r2SCAN gives Ca2ScGaS5 (Cmc21) a largest Pockels coefficient of 1.34 pm/V, a largest n3r of 18.0 pm/V and a largest n3r over the permittivity along the field of 1.13 pm/V.

r2SCAN gives zinc borate phosphate (Cm) a largest Pockels coefficient of 1.29 pm/V, a largest n3r of 6.93 pm/V and a largest n3r over the permittivity along the field of 0.65 pm/V.

r2SCAN predicts that Y3Au3Sb4 (I-43d) has a largest Pockels coefficient of 1.95 pm/V, a largest n3r of 210 pm/V, a largest n3r over the permittivity along the field of 6.82 pm/V and a refractive index of 4.757.

r2SCAN gives barium monoaluminate (Ama2) a largest Pockels coefficient of 0.76 pm/V, a largest n3r of 3.66 pm/V and a largest n3r over the permittivity along the field of 0.41 pm/V.